Calculated properties

Q: What does r2SCAN-L give for L21 Ru₂VSi (remark: not the ground state)?
A: The cell volume is 208.4 Å³ and the number of atoms in the cell is 16.

Q: What does PBE give for tetragonal AlSc₂N₃ (#139)?
A: The conventional cell volume (Z = 2) is 127.6 Å³.

Task: estimate the r2SCAN result for tetragonal Ni₆SiTe₂ (#107).
Answer: unit cell volume (18 atoms) 253.8 Å³

Task: estimate the HSE06 result for Sr4Mg4SiGe3 (Pm).
Answer: unit cell volume (12 atoms) 308.5 Å³

Q: What does HSEsol give for L12 LuPt3 (Pm-3m)?
A: The conventional cell volume (Z = 1) is 64.60 Å³.

Q: What does LDA give for R8 Si?
A: The unit-cell volume (hexagonal axes, 24 atoms) is 418.0 Å³.

Q: What does r2SCAN give for hexagonal Pt₂Si (#194)?
A: The unit cell volume (6 atoms) is 90.13 Å³ and the volume per atom is 15.02 Å³.

Task: estimate the WC result for Ba2Ag6In (P-3m1).
Answer: conventional cell volume 215.4 Å³ and number of formula units Z 1